{"formula": "tetragonal ordered Hg0.5Zn0.5S", "sg": "P-4m2, tetragonal", "case": "point defect Al(Zn), in the growth limit that most favours this defect", "xc": "r²SCAN with HSE06 band edges", "defect formation energy of the +1 charge state for E_F at the valence band edge [eV]": -1.07, "defect formation energy of the 0 charge state for E_F at the valence band edge [eV]": 0.46}
{"formula": "trigonal BaGeTeO6", "sg": "P312, trigonal", "case": "point defect O(i), in the growth limit that most favours this defect", "xc": "r²SCAN with HSE06 band edges", "defect formation energy of the 0 charge state for E_F at the valence band edge [eV]": 2.80, "defect formation energy of the -1 charge state for E_F at the valence band edge [eV]": 6.47, "defect formation energy of the -2 charge state for E_F at the valence band edge [eV]": 11.56}
{"formula": "A-type Dy2O3", "case": "point defect C(O), 1a site (0, 0, 0), most favorable growth conditions for the defect", "xc": "r²SCAN with HSE06 band edges", "remark": "further charges may be stable", "defect formation energy of the +4 charge state for E_F at the valence band edge [eV]": -6.84, "defect formation energy of the +3 charge state for E_F at the valence band edge [eV]": -4.56, "defect formation energy of the +2 charge state for E_F at the valence band edge [eV]": -2.04, "defect formation energy of the +1 charge state for E_F at the valence band edge [eV]": 0.52, "defect formation energy of the 0 charge state for E_F at the valence band edge [eV]": 2.96, "defect formation energy of the -1 charge state for E_F at the valence band edge [eV]": 5.72}
{"formula": "cubic Au3NbTe4", "sg": "P-43m, cubic", "case": "point defect Co(Nb), in the growth limit that most favours this defect", "xc": "r²SCAN+rVV10 with HSE06 band edges", "defect formation energy of the -3 charge state for E_F at the valence band edge [eV]": 3.96, "defect formation energy of the -4 charge state for E_F at the valence band edge [eV]": 5.68}
{"formula": "α-Mg2V2O7", "case": "point defect N(O), crystallographic site 4e at (0.17, 0.13, 0.96), synthesis conditions most favoring the defect", "xc": "r²SCAN with HSE06 band edges", "remark": "further charges may be stable", "defect formation energy of the +3 charge state for E_F at the valence band edge [eV]": 0.21, "defect formation energy of the +2 charge state for E_F at the valence band edge [eV]": 0.50, "defect formation energy of the +1 charge state for E_F at the valence band edge [eV]": 2.14, "defect formation energy of the 0 charge state for E_F at the valence band edge [eV]": 3.75, "defect formation energy of the -1 charge state for E_F at the valence band edge [eV]": 6.29}
{"formula": "rhombohedral KLaS2", "sg": "R-3m, rhombohedral", "case": "point defect P(S), in the growth limit that most favours this defect", "xc": "r²SCAN+rVV10 with HSE06 band edges", "defect formation energy of the +3 charge state for E_F at the valence band edge [eV]": -1.32, "defect formation energy of the +2 charge state for E_F at the valence band edge [eV]": -0.36, "defect formation energy of the 0 charge state for E_F at the valence band edge [eV]": 1.30, "defect formation energy of the -1 charge state for E_F at the valence band edge [eV]": 3.05}
{"formula": "β-Al2TiO5", "sg": "Cmcm", "case": "Mg on Al's site, in the growth that favours it most", "xc": "r²SCAN with HSE06 band edges", "defect formation energy of the +2 charge state for E_F at the valence band edge [eV]": 1.76, "defect formation energy of the 0 charge state for E_F at the valence band edge [eV]": 1.91, "defect formation energy of the -1 charge state for E_F at the valence band edge [eV]": 3.10}
{"formula": "cubic HfOS", "sg": "P213, cubic", "case": "point defect F(O), in the growth limit that most favours this defect", "xc": "r²SCAN with HSE06 band edges", "remark": "further charges may be stable", "defect formation energy of the +1 charge state for E_F at the valence band edge [eV]": -2.18, "defect formation energy of the 0 charge state for E_F at the valence band edge [eV]": 1.77}